Cd2O(OH)F (R-3m) was studied in HSE06+D3, where its net magnetic moment per f.u. equals 0.00 μ_B.

cubic Lu₂O₄Yb (Fd3̄m) was studied in r2SCANh, where its net magnetic moment per f.u. equals 0.00 μ_B.

tetragonal Al₂Cu₂La (I4/mmm) was studied in DFT-r2SCAN, where its net magnetic moment per f.u. equals 0.00 μ_B.

hexagonal Ag₂I₂TeZn (P6₃mc) was studied in r2SCAN+rVV10, where its net magnetic moment per f.u. equals 0.00 μ_B.

hexagonal CdK₆Te₄ (P6₃mc) was studied in r2SCAN+rVV10, where its net magnetic moment per f.u. equals 0.00 μ_B.

Within rev-vdW-DF2, triclinic Au₇Cs₃ (P1̄) is found to have a net magnetic moment per f.u. of 0.00 μ_B.

Co3Pt (Pm-3m) was studied in MS-B86bl, where its net magnetic moment per f.u. equals 6.18 μ_B.

Within r2SCAN+rVV10, orthorhombic BiS₄Y₆ (Cmcm) is found to have a net magnetic moment per f.u. of 0.00 μ_B.

rock-salt thallium monobromide (Fm3̄m) was studied in DFT-r2SCAN, where its net magnetic moment per f.u. equals 0.00 μ_B.

MoSi3C4 (Fmm2) was studied in DFT-PBEsol (remark: another spin order may be lower), where its net magnetic moment per f.u. equals 1.50 μ_B.

Within DFT-r2SCAN, NaVNbO4 (C2) (remark: another spin order may be lower) is found to have a net magnetic moment per f.u. of 1.50 μ_B.

CoNiGa2 (P4/mmm) was studied in DFT-r2SCAN, where its net magnetic moment per f.u. equals 0.00 μ_B.